Calculated properties

## Al₄Ru₅Co₃Ta₄ (No. 215)
PBEsol+DMFT results
largest persistent d-electron local moment in the paramagnet: 0.549 μ_B
largest instantaneous d-shell magnetic moment: 1.482 μ_B
mass enhancement factor: 1.711

## Nb₂VTiN₂ (No. 44)
PBEsol+DMFT results
largest persistent d-electron local moment in the paramagnet: 0.368 μ_B
largest instantaneous d-shell magnetic moment: 1.896 μ_B
mass enhancement factor: 1.257

## Ga₃Co₄Fe (No. 123), osmium substituting for iron (OsFe), 1 in 4
PBEsol+DMFT results
largest persistent d-electron local moment in the paramagnet: 2.574 μ_B
largest instantaneous d-shell magnetic moment: 2.783 μ_B

## Ni₂PtHf (No. 123)
PBEsol+DMFT results
largest persistent d-electron local moment in the paramagnet: 0.039 μ_B
largest instantaneous d-shell magnetic moment: 1.011 μ_B
mass enhancement factor: 1.169